compound, space group, functional, result
HfCrB2, Amm2, DFT (r2SCAN), volume of the conventional unit cell 83.92 Å³; number of formula units Z 2
CaGeH₆, #148, r2SCAN+D3(BJ), volume of the conventional unit cell (hexagonal axes) 236.2 Å³; number of atoms in the cell 24
yttrium hafnium nitride Y₈HfN₁₁, #99, DFT (r2SCAN), volume of the conventional unit cell (Z = 1) 298.6 Å³
K₂GaO₂F, #164, BEEF-vdW, volume of the conventional unit cell (Z = 1) 86.78 Å³; volume per atom 14.46 Å³
Ca₄BiTe₂Br, #139, PET-OMat-S (machine-learned potential), volume of the conventional unit cell (16 atoms) 524.4 Å³; volume per atom 32.77 Å³
barium calcium tin oxide Ba₃CaSn₂O₆, #164, DFT (r2SCAN), volume of the conventional unit cell (12 atoms) 229.0 Å³
Ta₃Co₂Rh₃ intermetallic, #65, r2SCAN+rVV10, volume of the conventional unit cell (Z = 2) 227.7 Å³; volume per atom 14.23 Å³
AlB₅Sb₅As, #6, HISS, volume of the conventional unit cell (12 atoms) 222.6 Å³
LiLuO2, I41/amd, DFT (r2SCAN), volume of the conventional unit cell 190.6 Å³; number of atoms in the cell 16; volume per atom 11.91 Å³
titanium tungsten nickel silicide TiWNi₂Si₄, #10, PET-OMat-S (machine-learned potential), volume of the conventional unit cell 106.9 Å³; number of formula units Z 1; volume per atom 13.36 Å³
MoRu₂ intermetallic, #194, DFT (r2SCAN), volume of the conventional unit cell 85.12 Å³; number of atoms in the cell 6
yttrium lutetium oxide YLuO₃, #164, DFT-PBEsol, volume of the conventional unit cell 127.0 Å³; number of formula units Z 2
NdBiSbO₄I, #139, DFT-PBEsol, volume of the conventional unit cell (Z = 4) 572.2 Å³
PSe2S3F, P1, rVV10, volume of the conventional unit cell (Z = 1) 170.9 Å³
SrAl₂Si₂O₈, #147, hybrid DFT (HSE06), volume of the conventional unit cell 178.6 Å³; number of formula units Z 1
yttrium zirconium oxide Y₂Zr₂O₇, #8, DFT (r2SCAN), volume of the conventional unit cell (Z = 2) 286.7 Å³
2H-AlN, -, DFT (LDA), volume of the conventional unit cell (4 atoms) 40.84 Å³
hafnium vanadium indium carbide HfV₂InC, #123, hybrid DFT (HSE06), volume of the conventional unit cell (5 atoms) 73.91 Å³
LaY₂Fe₄Ni₅ intermetallic, #5, DFT (r2SCAN), volume of the conventional unit cell 369.5 Å³; number of atoms in the cell 24
VS₂I₂, #2, DFT (r2SCAN), volume of the conventional unit cell 294.1 Å³; number of atoms in the cell 10; volume per atom 29.41 Å³
pyrite-type SiAs2, Pa-3, hybrid DFT (HSE06), volume of the conventional unit cell (12 atoms) 218.8 Å³
TaSbI, P3m1, DFT (LDA), volume of the conventional unit cell 75.36 Å³; number of atoms in the cell 3
C₁₆H₁₆O₁₄U, #2, r2SCAN+rVV10, volume of the conventional unit cell 435.7 Å³; number of atoms in the cell 47
francium cesium bromide FrCs₃Br₄, #65, PBEsol+D4+SOC, volume of the conventional unit cell (Z = 2) 734.7 Å³